Computed values

Compound & Space group & Functional & Result \\
\hline
Fe2PtNi & Pmmm & DFT (PBEsol) & volume of the conventional unit cell 49.01 Å³; number of formula units Z 1 \\
Cu$_2$InGaSe$_4$ & I$\bar{4}$2m & DFT-LDA & volume of the conventional unit cell (16 atoms) 357.3 Å³ \\
SrCu3Mn4O12 & Im-3 & HSE06 hybrid DFT & unit cell volume (Z = 2) 376.0 Å³ \\
GdYCu$_4$ & Imm2 & r2SCAN meta-GGA & cell volume (Z = 2) 213.5 Å³; volume per atom 17.79 Å³ \\
Mg$_3$Si$_2$ & P4/mbm & PET-OMAD-S (machine-learned potential) & unit cell volume (10 atoms) 188.9 Å³; volume per atom 18.89 Å³ \\
Ge(OH)$_2$ & P$\bar{3}$m1 & r2SCAN+rVV10 & unit-cell volume (5 atoms) 50.75 Å³; volume per atom 10.15 Å³ \\
TbCoIn2Ga2 & Cmcm & DFT (PBE) & unit cell volume (Z = 4) 482.9 Å³ \\
Mg$_4$In$_2$O$_6$(O$_2$) & Cm & r2SCAN meta-GGA & cell volume 1232 Å³; number of formula units Z 8; volume per atom 11.00 Å³ \\
Cd$_6$SSe$_2$Te$_3$ & Pm & r2SCAN+rVV10 & unit cell volume 368.3 Å³; number of atoms in the cell 12 \\
Ba$_5$Nb$_6$O$_{18}$ & P4/mmm & r2SCAN meta-GGA & volume of the conventional unit cell (29 atoms) 404.0 Å³; volume per atom 13.93 Å³ \\
CoRuGeSi & P4mm & PET-OMat-S (machine-learned potential) & conventional cell volume (Z = 1) 52.57 Å³; volume per atom 13.14 Å³ \\
CdCN$_2$ & P6$_3$/mmc & PET-OMat-S (machine-learned potential) & unit cell volume (8 atoms) 109.8 Å³ \\
Gd$_4$B$_4$O$_{11}$F$_2$ & C2/c & r2SCAN meta-GGA & cell volume (Z = 4) 866.0 Å³; volume per atom 10.31 Å³ \\
CsBrF & I4/mmm & DFT-LDA & cell volume (12 atoms) 332.7 Å³ \\
Pb$_3$Hg$_3$S$_2$Te$_4$ & P3m1 & PET-MAD-S 1.6 (machine-learned potential) & unit cell volume (Z = 1) 445.8 Å³ \\
CaV$_2$F$_{10}$ & C2 & PBE+U & volume of the conventional unit cell 419.1 Å³; number of formula units Z 2 \\
Hf$_3$TiPt$_6$ & Amm2 & PET-OMat-S (machine-learned potential) & unit-cell volume (20 atoms) 348.0 Å³ \\
antifluorite Mg$_2$Sn & - & PW91 & volume of the unit cell 318.5 Å³; number of atoms in the cell 12 \\
Li$_2$BiInS$_4$ & P2/c & r2SCAN meta-GGA & unit cell volume 324.6 Å³; number of atoms in the cell 16 \\
Li9Cu5Si5 & R3m & r2SCAN meta-GGA & cell volume V (hexagonal axes) 696.0 Å³; number of atoms in the cell 57; volume per atom 12.21 Å³ \\
Rb2UZr2Se6 & C2/m & r2SCAN+rVV10 & conventional cell volume (Z = 2) 664.0 Å³ \\
GeSi$_3$O$_8$ & C2 & DFT (PBEsol) & volume of the conventional unit cell 354.7 Å³; number of formula units Z 2 \\
Pb$_2$CdTe$_3$ & Immm & DFT (PBEsol) & unit-cell volume 374.9 Å³; number of atoms in the cell 12 \\
NaLi$_2$O$_3$ & Amm2 & MACE-MPA-0 (machine-learned potential) & volume of the unit cell (24 atoms) 267.8 Å³; volume per atom 11.16 Å³ \\
Fr$_2$KLuI$_6$ & Fm$\bar{3}$m & DFT-LDA & unit-cell volume 1792 Å³; number of formula units Z 4; volume per atom 44.80 Å³ \\
MoSbF$_6$ & R$\bar{3}$ & TM & volume of the conventional unit cell (hexagonal axes) 351.2 Å³; number of atoms in the cell 24 \\
NiCuAl2 & I-4m2 & DFT (PBEsol) & volume of the unit cell (8 atoms) 98.91 Å³ \\
Li$_5$LaSi$_4$ & P4/m & DFT (PBEsol) & cell volume V (10 atoms) 169.4 Å³; volume per atom 16.94 Å³ \\
Cu$_2$Mg$_3$(PO$_4$)$_3$ & C2/c & r2SCAN meta-GGA & unit cell volume 868.8 Å³; number of formula units Z 4; volume per atom 10.86 Å³ \\
Ti$_9$Cr$_4$Fe & P6$_3$/mmc & r2SCAN meta-GGA & unit-cell volume (Z = 2) 441.6 Å³ \\
Al$_3$VO$_6$ & P$\bar{1}$ & r2SCAN+U & volume of the unit cell (Z = 2) 178.8 Å³ \\
WMo$_4$S$_{10}$ & Cm & r2SCAN+D3(BJ) & volume of the unit cell 536.2 Å³; number of formula units Z 2; volume per atom 17.87 Å³ \\